SrCaBiI (space group R-3m) by r2SCAN+rVV10 → energy above the ground-state hull 48 meV/atom, cohesive energy 3.43 eV atom⁻¹, mass density 4.76 g/cm³, heat of formation with spin-orbit effects included -1.368 eV atom⁻¹
RbGaUCl6 (space group P-31c) by r2SCAN+U → energy above the ground-state hull 121 meV/atom, mass density 3.11 g/cm³
ZnIn2SeS3 (space group P1) by r2SCAN+rVV10 → energy above the ground-state hull 25 meV/atom, cohesive energy 3.49 eV atom⁻¹, mass density 4.56 g/cm³
Na2PtSe2 (space group Cmc21) by DFT (r2SCAN) → energy above the ground-state hull 0.0 meV/atom, cohesive energy 3.55 eV atom⁻¹, mass density 5.88 g/cm³, heat of formation with spin-orbit effects included -0.952 eV atom⁻¹